Simulation summary

| compound | symmetry | case | functional | remark | result | expt. |
|---|---|---|---|---|---|---|
| N2H8VOF4 | Pna2_1 | - | r2SCAN+U+rVV10 and HSE06 | - | electronic dielectric constant 2.37; ε0 − ε∞ 5.31; n 1.54; optical birefringence 0.030; below-bandgap Fresnel reflectance 0.045; electronic polarizability αe 9.45 Å³ per formula unit | - |
| PbSnAu2Ag2O4 | C2 | - | DFT-r2SCAN | - | minimum optical phonon frequency ω_min at the Γ point (imaginary modes negative) 25.56 cm-1 | - |
| MnCu6Au12 | R-3 | - | DFT-r2SCAN | - | manganese 3d density of states at the Fermi energy per eV per manganese atom 0.28; copper 3d density of states at the Fermi energy per eV per copper atom 0.096; gold 5d density of states at the Fermi energy per eV per gold atom 0.071 | - |
| ZrNbAl4 | F-43m | - | PET-OMat-S (machine-learned potential) | - | E_f -0.4 eV per atom | - |
| Mg2P2Se6 | C2/m | T/K = 300 | r2SCAN+rVV10 | - | phonon frequency at which cumulative κ_lat reaches 50% of the total 42 cm-1; phonon frequency at which cumulative κ_lat reaches 90% of the total 79 cm-1 | - |
| TaHf2N4 | Fd-3m | - | DFT-r2SCAN | - | DOS at EF 0.39 per eV per atom | - |
| CoRuRh2 | P4/mmm | 99Ru Mössbauer spectrum | DFT-r2SCAN | - | ruthenium isomer shift referenced to metallic ruthenium -0.03 mm/s; Ru quadrupole coupling constant -0.15 mm/s; Ru-site Vzz -1.92 ×10²¹ V/m²; EFG asymmetry parameter η at the Ru site 0.00 | - |
| Cu3Fe2Se6O18 | P2_1/c | - | r2SCAN+U | - | oxygen 2p occupation number per atom 5.0; occupied O 2p band center relative to the valence band maximum -3.04 eV | - |
| ZnAg3Mg2Sc2 | P-4m2 | - | DFT-r2SCAN | - | ε2^inter(3 eV) 9.2; ε2^inter(5 eV) 9.1 | - |
| Tm2(C2O4)3·6H2O | P-1 | - | r2SCAN+rVV10 | 4f levels left out | bandgap pressure coefficient αP -45.4 meV/GPa; calculated volume deformation potential of the band gap aV 1.50 eV; calculated direct-gap volume deformation potential aV 0.96 eV; bulk modulus (K) 33.1 GPa | - |
| TiW3N4 | Pm-3m | - | DFT-r2SCAN | - | E_f -0.3 eV per atom | - |
| Ge2Sb2Te5(0001) contacted by TaC(100) | - | - | r2SCAN+rVV10 with HSE06 band edges | this method failed a lab check: a barrier's change between two metals on one substrate | n-SBH -0.209 eV; p-SBH 0.542 eV | - |
| scheelite-type yttrium orthovanadate | - | lanthanum atom occupying an yttrium lattice site, 1 out of 4 | DD-RSH-CAM | - | calculated largest Eg near the Fermi energy 5.783 eV; calculated energy gap between occupied and unoccupied states 5.783 eV | undoped YVO4 (I41/amd): band gap = 3.7 eV (host lattice of activated phosphor) |
| Ta8Nb2Al | P-1 | - | DFT-r2SCAN | - | ε2^inter(3 eV) 15; ε2^inter(5 eV) 15 | - |
| WZr4C4 | I4/m | - | DFT-r2SCAN | - | V/N 14 Å3/atom | - |
| CuAgSrSe2 | C2/m | - | DFT-r2SCAN | - | calculated band-gap energy 0.8 eV | - |